Computed values

Task: estimate the r2SCAN+rVV10 result for RbTl3PbTe3 [C2/m, no. 12].
Answer: total spin moment 0.00 μB per formula unit

Task: estimate the PBE result for Mn3Sn [P63/mmc] (remark: other calculations of this phase find no net moment).
Answer: total spin moment 5.19 μB per formula unit

Q: What does r2SCAN+rVV10 give for Ba2Zr6BCl17 [I4/m]?
A: The total spin moment is 0.00 μB per formula unit.

Q: What does PBEsol give for Fe3Si [Pm-3m, no. 221]?
A: The total spin moment is 6.14 μB per formula unit.

Q: What does PBEsol give for ThMg34B70 [P6/m, no. 175]?
A: The total spin moment is 0.00 μB per formula unit.

Task: estimate the r2SCAN result for V3Ni10Cu5Pb2 [Pmm2] (remark: the magnetic order is undecided).
Answer: total spin moment 0.00 μB per formula unit

Q: What does r2SCAN give for Cs2SnP2 [Ibam, no. 72]?
A: The total spin moment is 0.00 μB per formula unit.

Q: What does r2SCAN+U give for SrAgCu2F8 [I-4]?
A: The total spin moment is 1.00 μB per formula unit.

Q: What does revPBE give for NbMo2ReS8 [P-6m2, no. 187]?
A: The total spin moment is 0.41 μB per formula unit.

Q: What does r2SCAN+D4 give for PtBr2 [Pnnm]?
A: The total spin moment is 0.00 μB per formula unit.

Task: estimate the v2-sregTM result for MnRuRhGe [F-43m, no. 216] (remark: other calculations of this phase find no net moment).
Answer: total spin moment 4.05 μB per formula unit

Task: estimate the mBEEF result for TiAu2 [I4/mmm, no. 139] (remark: other calculations of this phase find no net moment).
Answer: total spin moment 0.54 μB per formula unit

Q: What does r2SCAN+rVV10 give for CaMnC [P4/nmm, no. 129]?
A: The total spin moment is 0.00 μB per formula unit.

Q: What does HSE12 give for UIr6Ge6 [P6/mmm, no. 191] (remark: not the ground state)?
A: The total spin moment is 2.07 μB per formula unit.

Task: estimate the r2SCAN result for YCu3O3 [Im-3, no. 204].
Answer: total spin moment 0.00 μB per formula unit

Task: estimate the r2SCAN result for CaZr6C2 [P-3m1] (remark: the magnetic order is undecided).
Answer: total spin moment 0.00 μB per formula unit